Simulation summary

| Crystal | Symmetry | System | Method | Remark | Result |
|---|---|---|---|---|---|
| Y2BeO4 | Pnma | - | r2SCAN+rVV10 | - | total magnetic moment per atom 0.00 μB per atom |
| CrMn2Fe4 | P1 | - | r2SCAN | - | Cr-3d N(EF) per eV per Cr atom 0.37; Mn-3d N(EF) per eV per Mn atom 0.41; Fe-3d N(EF) per eV per Fe atom 0.48 |
| SiTe2 | P21/c | - | r2SCAN+rVV10 | - | mean atoms-in-molecules (AIM) basin volume for Si 16.2 Å³; mean atoms-in-molecules (AIM) basin volume for Te 41.0 Å³ |
| DyAl2Si2 | P-3m1 | - | r2SCAN | - | real permittivity ε′ at 633 nm 6.5; imaginary part of the dielectric constant at a wavelength of 633 nm 15 |
| HgZn3TeSe3 | Pm | - | r2SCAN | without LO-TO splitting | highest-frequency Γ mode without LO–TO splitting 215 1/cm |
| zinc-blende indium phosphide | - | Mg_In–Mg_In complex | HSE06 | - | E_bind ((Mg_In–Mg_In)²⁻ from Mg_In⁻ + Mg_In⁻, positive if bound) -0.30 eV |
| BiScV2O8 | P-3m1 | - | HSE06 | - | ε∞ 4.06; RI 2.01; Δn 0.142; reflectance R (hν < Eg) 0.113; electronic dipole polarizability 21.3 Å³ per formula unit |
| 4H-silicon carbide | - | O_C–S_C complex | HSE06 | - | E_bind (EF at midgap, positive if bound) -0.13 eV; E_bind (EF at the CBM, positive if bound) 0.96 eV; E_bind (neutral defects, positive if bound) 0.96 eV |
| Cs2Se3 | Cmc21 | - | HSE06 + spin-orbit coupling | - | thermopower of the undoped material at 900 K assuming DOS-proportional scattering -927 μV/K |
| Ra2ScWO6 | R-3m | - | r2SCAN+U | - | average electron effective mass 0.95 mₑ |
| chalcopyrite ZnSnP2 | I-42d | P on Zn's site, in the growth that favours it most | r2SCAN with HSE06 band edges | - | formation energy at the VBM for charge state +3 0.55 eV; formation energy at the VBM for charge state +2 0.78 eV; formation energy at the VBM for charge state +1 1.32 eV; formation energy at the VBM for charge state 0 2.32 eV; formation energy at the VBM for charge state -1 3.66 eV |
| Co5Ni2Al7 | P-1 | neutral Al-on-Co antisite (site 1 of 3), 28-atom cell, from the pure elements | PBEsol | doubtful: it relaxed to a cell whose proportions differ from the given one's by over 8% | formation energy E_f 1.57 eV |